{"compound": "Ir1 N1 Sr1", "space_group": "P4_2/mmc, #131", "method": "r²SCAN+D3", "density [g/cm³]": 8.88, "density of states at the Fermi energy [per eV per atom]": 0.257}
{"compound": "PdTeBr6", "space_group": "C2/c", "method": "r²SCAN+rVV10", "density [g/cm³]": 4.72, "E_hull (compound itself excluded from the hull) [meV atom⁻¹]": 79, "cohesive energy of the solid [eV atom⁻¹]": 2.30}
{"compound": "F6 Gd1 Y1", "space_group": "P-1, #2", "method": "r2SCAN", "density [g/cm³]": 5.44, "E_hull (compound itself excluded from the hull) [meV atom⁻¹]": 21, "cohesive energy of the solid [eV atom⁻¹]": 6.11}
{"compound": "Cl6 Lu2 Rb1", "space_group": "Fm-3m, #225", "method": "r2SCAN", "density [g/cm³]": 3.88, "E_hull (compound itself excluded from the hull) [meV atom⁻¹]": 137, "cohesive energy of the solid [eV atom⁻¹]": 4.20, "density of states at the Fermi energy [per eV per atom]": 0.37}